DFT results

formula & space group & theory & remark & result \\
\hline
HfSnO₄ & I-4m2 & vdW-DF3-opt2 & - & unit cell volume (Z = 2) 169.3 Å³ \\
CuAgB₂S₄ & I-4 & GGA-PBEsol & - & unit cell volume 236.0 Å³; number of formula units Z 2; volume per atom 14.75 Å³ \\
B4As3N & P-43m & GFN1-xTB (tight binding) & - & unit cell volume 90.10 Å³; number of atoms in the cell 8 \\
MgIrPd₂B & P4/mmm & r²SCAN & - & unit cell volume 70.40 Å³; number of formula units Z 1 \\
CaSrRu2O6 & Amm2 & MACE-MPA-0 (machine-learned potential) & - & unit cell volume 241.0 Å³; number of formula units Z 2 \\
SrAuBi & F-43m & PET-OMat-S (machine-learned potential) & - & unit cell volume (Z = 4) 372.2 Å³ \\
Bi₅As₁₁O₂₃ & P1 & r2SCAN+rVV10 & - & unit cell volume (39 atoms) 605.7 Å³ \\
WMoTe₄ & Pmma & r2SCAN+rVV10 & - & unit cell volume 308.4 Å³; number of formula units Z 2; volume per atom 25.70 Å³ \\
BaLa4Si3O13 & P63 & r²SCAN & - & unit cell volume (Z = 2) 607.7 Å³; volume per atom 14.47 Å³ \\
Sr₂OsRuFe₂Si₄ & C222 & MACE-MPA-0 (machine-learned potential) & not the ground state & unit cell volume (Z = 2) 359.0 Å³; volume per atom 17.95 Å³ \\
CuSO₄ & F-43m & PBE+D3(BJ) & - & unit cell volume (Z = 4) 485.2 Å³ \\
Ta₄N₅ & I4/m & SevenNet-l3i5 (machine-learned potential) & - & unit cell volume 204.5 Å³; number of formula units Z 2 \\
Na₃Sr₂OsO₆ & C2/m & r²SCAN & - & unit cell volume 338.2 Å³; number of formula units Z 2; volume per atom 14.09 Å³ \\
Al4Ru3O12 & P21/c & r²SCAN & - & unit cell volume 715.2 Å³; number of formula units Z 4 \\
β-LiAl & Fd-3m & AM05 & - & unit cell volume 253.4 Å³; number of atoms in the cell 16; volume per atom 15.84 Å³ \\
KLi₂NbSi₄O₁₂ & C2 & r²SCAN & - & unit cell volume (Z = 2) 470.8 Å³ \\
Cu₂GaAlS₄ & I-4 & PET-OMat-S+D3(BJ) (machine-learned potential) & - & unit cell volume 291.5 Å³; number of formula units Z 2; volume per atom 18.22 Å³ \\
MgHg2Zn2Se5 & I-4m2 & r²SCAN & - & unit cell volume 520.0 Å³; number of formula units Z 2; volume per atom 26.00 Å³ \\
Sr₂FeO₂(BO₃) & P-42₁m & r2SCAN+U & - & unit cell volume (Z = 2) 226.6 Å³; volume per atom 12.59 Å³ \\
YCu₄In & Cmmm & r²SCAN & - & unit cell volume (Z = 2) 195.1 Å³ \\
ZrSi₃O₈ & Cmmm & PET-OMat-S (machine-learned potential) & - & unit cell volume 222.3 Å³; number of atoms in the cell 24; volume per atom 9.262 Å³ \\
Pt₃NiGe₂Si₂ & Pm & GGA-PBE & - & unit cell volume (Z = 1) 123.8 Å³ \\
Fe₂Co₃Ni₃ & P-4m2 & PET-OMat-S (machine-learned potential) & - & unit cell volume 87.96 Å³; number of formula units Z 1 \\
KAlPH & P6₃mc & r²SCAN & - & unit cell volume 162.0 Å³; number of formula units Z 2; volume per atom 20.25 Å³ \\